Simulation summary

1. C14H19NO (P21): r2SCAN+rVV10 mean Bader charge on carbon atoms 0.14 e, mean Bader charge on hydrogen atoms 0.03 e, mean Bader charge on oxygen atoms -1.22 e, mean Bader charge on nitrogen atoms -1.31 e
2. Fe2HfP2 (P-3m1): r2SCAN mean Bader charge on hafnium atoms 1.81 e, mean Bader charge on iron atoms 0.36 e, mean Bader charge on phosphorus atoms -1.26 e
3. Mn4Si7Zr4 (I4/mmm): r2SCAN mean Bader charge on zirconium atoms 1.43 e, mean Bader charge on manganese atoms 0.04 e, mean Bader charge on silicon atoms -0.84 e
4. Ni6PtB3 (P21/m): r2SCAN mean Bader charge on nickel atoms 0.14 e, mean Bader charge on platinum atoms -0.51 e, mean Bader charge on boron atoms -0.10 e
5. C14H14Fe2O8Se (P-1): r2SCAN+rVV10 mean Bader charge on iron atoms 0.81 e, mean Bader charge on hydrogen atoms 0.04 e, mean Bader charge on carbon atoms 0.53 e, mean Bader charge on oxygen atoms -1.18 e, mean Bader charge on selenium atoms -0.10 e
6. Nb2O18P4Ra3 (P-1): r2SCAN mean Bader charge on radium atoms 1.75 e, mean Bader charge on niobium atoms 2.90 e, mean Bader charge on phosphorus atoms 3.88 e, mean Bader charge on oxygen atoms -1.48 e
7. CrF5V (C2/c): r2SCAN+U mean Bader charge on chromium atoms 1.67 e, mean Bader charge on vanadium atoms 2.13 e, mean Bader charge on fluorine atoms -0.76 e
8. BaGaRbTe3 (Cmcm): r2SCAN+rVV10 mean Bader charge on rubidium atoms 0.80 e, mean Bader charge on barium atoms 1.41 e, mean Bader charge on gallium atoms 0.62 e, mean Bader charge on tellurium atoms -0.94 e
9. MgMnZn4 (F-43m): r2SCAN mean Bader charge on magnesium atoms 1.59 e, mean Bader charge on manganese atoms 0.34 e, mean Bader charge on zinc atoms -0.48 e
10. CoCuNaO4 (P2/m): r2SCAN+U mean Bader charge on sodium atoms 0.89 e, mean Bader charge on copper atoms 1.45 e, mean Bader charge on cobalt atoms 1.53 e, mean Bader charge on oxygen atoms -0.97 e
11. CoO6Sr4 (R-3c): r2SCAN+U mean Bader charge on strontium atoms 1.56 e, mean Bader charge on cobalt atoms 1.57 e, mean Bader charge on oxygen atoms -1.30 e
12. CeO6Se2 (P21/c): r2SCAN mean Bader charge on cerium atoms 2.51 e, mean Bader charge on selenium atoms 2.13 e, mean Bader charge on oxygen atoms -1.13 e
13. Ca2PSn (Cmcm): r2SCAN+rVV10 mean Bader charge on calcium atoms 1.40 e, mean Bader charge on tin atoms -0.84 e, mean Bader charge on phosphorus atoms -1.97 e
14. Ga3Pd2Sr (Cmcm): r2SCAN mean Bader charge on strontium atoms 1.37 e, mean Bader charge on palladium atoms -0.78 e, mean Bader charge on gallium atoms 0.06 e
15. Np2O5 (P2/c): r2SCAN+U mean Bader charge on neptunium atoms 2.74 e, mean Bader charge on oxygen atoms -1.10 e
16. CuScSnSe3 (C2/m): r2SCAN mean Bader charge on copper atoms 0.39 e, mean Bader charge on scandium atoms 1.77 e, mean Bader charge on tin atoms 1.03 e, mean Bader charge on selenium atoms -1.06 e
17. H6Li2NiPd (Fm-3m): r2SCAN mean Bader charge on lithium atoms 0.91 e, mean Bader charge on nickel atoms 0.20 e, mean Bader charge on palladium atoms -0.08 e, mean Bader charge on hydrogen atoms -0.32 e
18. C17H13ClN4O (P-1): r2SCAN+rVV10 mean Bader charge on carbon atoms 0.19 e, mean Bader charge on hydrogen atoms 0.20 e, mean Bader charge on oxygen atoms -1.25 e, mean Bader charge on nitrogen atoms -1.07 e, mean Bader charge on chlorine atoms -0.26 e
19. InNi3Pt4 (Pmma): r2SCAN mean Bader charge on nickel atoms 0.41 e, mean Bader charge on platinum atoms -0.56 e, mean Bader charge on indium atoms 1.00 e
20. LiO12SbTe3 (P2): r2SCAN mean Bader charge on lithium atoms 0.91 e, mean Bader charge on antimony atoms 3.09 e, mean Bader charge on tellurium atoms 3.43 e, mean Bader charge on oxygen atoms -1.19 e
21. C11H12O5 (Cc): r2SCAN+rVV10 mean Bader charge on carbon atoms 0.45 e, mean Bader charge on hydrogen atoms 0.08 e, mean Bader charge on oxygen atoms -1.17 e
22. Ba2O12Pt3Rh (R-3m): r2SCAN mean Bader charge on barium atoms 1.71 e, mean Bader charge on platinum atoms 1.86 e, mean Bader charge on rhodium atoms 1.83 e, mean Bader charge on oxygen atoms -0.90 e
23. CMn4NZn2 (P-3m1): r2SCAN mean Bader charge on manganese atoms 0.86 e, mean Bader charge on zinc atoms -0.24 e, mean Bader charge on carbon atoms -1.40 e, mean Bader charge on nitrogen atoms -1.56 e
24. Rb3Ce3NpS8 (R-3m): r2SCAN+rVV10 mean Bader charge on rubidium atoms 0.81 e, mean Bader charge on cerium atoms 1.90 e, mean Bader charge on neptunium atoms 2.04 e, mean Bader charge on sulfur atoms -1.27 e
25. Ge3S4Sc8Se (R-3m): r2SCAN mean Bader charge on scandium atoms 1.64 e, mean Bader charge on germanium atoms -1.85 e, mean Bader charge on selenium atoms -1.45 e, mean Bader charge on sulfur atoms -1.52 e
26. Ce2Sb (I4/mmm): r2SCAN+rVV10 mean Bader charge on cerium atoms 0.88 e, mean Bader charge on antimony atoms -1.77 e
27. epsilon-gallium selenide: r2SCAN+rVV10 mean Bader charge on gallium atoms 0.73 e, mean Bader charge on selenium atoms -0.73 e
28. AlCa2Pd2 (Fdd2): r2SCAN mean Bader charge on calcium atoms 1.36 e, mean Bader charge on palladium atoms -1.83 e, mean Bader charge on aluminum atoms 0.93 e
29. GeLa8Zn2 (C2/m): r2SCAN mean Bader charge on lanthanum atoms 0.66 e, mean Bader charge on zinc atoms -1.66 e, mean Bader charge on germanium atoms -1.98 e
30. P2RbS7V (C2): r2SCAN+rVV10 mean Bader charge on rubidium atoms 0.86 e, mean Bader charge on vanadium atoms 1.55 e, mean Bader charge on phosphorus atoms 1.60 e, mean Bader charge on sulfur atoms -0.80 e
31. Ag5La4Sb7 (I-42m): r2SCAN+rVV10 mean Bader charge on lanthanum atoms 1.51 e, mean Bader charge on silver atoms -0.17 e, mean Bader charge on antimony atoms -0.74 e
32. In2Pt2Y (P4/nmm): r2SCAN mean Bader charge on yttrium atoms 1.83 e, mean Bader charge on platinum atoms -1.28 e, mean Bader charge on indium atoms 0.37 e